Computed values

Cu2In2STeSe2 in C2, #5 by r2SCAN → unit cell volume 399.8 Å³, number of atoms in the cell 16
TiGa7 in Fm-3m, #225 by r2SCAN → cell volume V 530.2 Å³, number of atoms in the cell 32
Ru4PtAl5 in P4/mmm, #123 by r2SCAN → unit-cell volume 134.3 Å³, number of atoms in the cell 10
ScHfAg in Pnma by r²SCAN+SOC → conventional cell volume (12 atoms) 249.6 Å³